According to DFT (PBE), HoCr2B6 (Immm) (remark: 4f moments left out) has a magnetic moment per formula unit of 0.00 μB.
According to r2SCAN+rVV10, VP2 (C2/m) has a magnetic moment per formula unit of 0.00 μB.
According to DFT (r2SCAN), Ag2Nb4O11 (Cc) has a magnetic moment per formula unit of 0.00 μB.
At the DFT (r2SCAN) level, Ti2Mo2GaC3 (P63/mmc) shows a magnetic moment per formula unit of 0.00 μB.